compound, symmetry, functional, remark, result
Ga₂S₂Te, "I4₁md, #109", PET-OMAD-S (machine-learned potential), -, cell volume V (20 atoms) 502.0 Å³
ScZr15Si16, Cm, r2SCAN, -, cell volume V (64 atoms) 1131 Å³; volume per atom 17.67 Å³
V₂Se₃, "R3̄c, #167", PBEsol, not the ground state; doubtful, "cell volume V (hexagonal axes, 30 atoms) 527.9 Å³"
Mn₂NiPd, "P4/nmm, #129", r2SCAN, not the ground state; doubtful: it relaxed to a cell whose proportions differ from the given one's by over 8%, cell volume V 111.3 Å³; number of formula units Z 2
Al₆Ge₅, "R3̄c, #167", HSE06, -, "cell volume V (hexagonal axes, Z = 6) 1326 Å³"
Li₂MgSn, "F4̄3m, #216", PBEsol, -, cell volume V 306.0 Å³; number of atoms in the cell 16
SnPb7Se4Te4, Pm, r²SCAN+rVV10, -, cell volume V (Z = 1) 502.1 Å³
Zr2V3Cr, R-3m, HSE06, -, "cell volume V (hexagonal axes, 18 atoms) 285.7 Å³"
PbBiO2(IO3), Aem2, r²SCAN+rVV10, -, cell volume V (64 atoms) 1164 Å³; volume per atom 18.19 Å³
RuMo₃CN, "Imm2, #44", PBEsol, -, cell volume V 142.2 Å³; number of formula units Z 2
Ba₂NdRuO₆, "Fm3̄m, #225", r2SCAN, doubtful: the cell isn't fully relaxed, cell volume V 606.4 Å³; number of atoms in the cell 40; volume per atom 15.16 Å³
Ir₂Si₃, "P6₃/mmc, #194", r2SCAN, -, cell volume V (10 atoms) 152.0 Å³